Computed values

- hafnium molybdenum oxide Hf2MoO6 (P-1), at 600 K: r2SCAN+U lattice thermal conductivity 8.9 W/(m·K), lattice thermal conductivity κ_pure of isotopically pure material 9.0 W/(m·K), lattice thermal conductivity at a grain size of 100 nm 6.2 W/(m·K), phononic thermal diffusivity 2.6 mm²/s, isochoric heat capacity per unit volume 3.42 MJ/(m³ K), specific-heat-weighted anharmonic phonon linewidth in percent of frequency 2.9
- silver copper plutonium sulfide AgCuPuS3 (P-1): DFT (r2SCAN) computed bandgap energy 0.00 eV
- scandium zirconium aluminum carbide Sc2ZrAlC (P4/mmm), neutral zirconium vacancy defect, 30-atom cell, from the pure elements: r2SCAN+D3(BJ) energy of formation 3.65 eV
- hexagonal perovskite Ba5Ta4O15, fluorine substituting for oxygen, site 6i at 0.16 0.84 0.39: r2SCAN with HSE06 band edges (remark: further charges may be stable) (+1/0) charge transition level above the VBM 4.14 eV, (+1/0) charge transition level below the CBM 0.39 eV
- rhodium boride Rh2B (Pnma), (010) surface plane, 3.8 Å film: MACE-MPA-0 (machine-learned potential) surface energy 1.49 J/m^2
- lutetium titanium oxide Lu2Ti4O11 (C2/c), lutetium vacancy defect: hybrid DFT (HSE06) (remark: further charges may be stable) (+3/+2) charge transition level above the VBM 0.11 eV, (+3/+2) charge transition level below the CBM 4.70 eV, (+2/+1) charge transition level above the VBM 1.49 eV, (+2/+1) charge transition level below the CBM 3.32 eV, (+1/−3) charge transition level above the VBM 1.75 eV, (+1/−3) charge transition level below the CBM 3.05 eV
- YFeTeO6 (P-31c), at 600 K: r2SCAN+U median phonon mean free path for heat conduction 21 nm, median v_g of heat-carrying phonons 3.3 km s⁻¹, median τ of heat-carrying phonons 5.8 ps
- neodymium hydroxysulfate (Nd(SO4)(OH)) (P21/c), nitrogen substituting for oxygen, site 4e at 0.2 0.07 0.95: hybrid DFT (HSE06) (remark: 4f levels left out) (+3/+2) charge transition level above the VBM 0.66 eV, (+3/+2) charge transition level below the CBM 6.72 eV, (+2/+1) charge transition level above the VBM 1.77 eV, (+2/+1) charge transition level below the CBM 5.61 eV, (+1/0) charge transition level above the VBM 2.09 eV, (+1/0) charge transition level below the CBM 5.29 eV
- SbAsTe3 (C2/m), nanosheet, 2 layers: rVV10 cleavage energy E_cl 0.52 J/m^2
- Ag2CdGeO4 (Pmn21), wavelength: 1000: HSE06 with independent particles linear absorption coefficient at a wavelength of 1000 nm from HSE06 hybrid-functional bands 0 per μm, HSE06 high-frequency dielectric constant in the independent-particle approximation 3.91
- amorphous B55C28H17 at 2.052 g/cm³: r2SCAN+rVV10 (remark: a learned potential made the glass) harmonic specific heat at 500 K 1.73 J/g·K, harmonic specific heat at 600 K 1.91 J/g·K
- LiGeBO4 (I-4), manganese substituting for lithium: r2SCAN with HSE06 band edges (remark: further charges may be stable) luminescence band width at room temperature for capture of an electron by the defect with charge +2 0.81 eV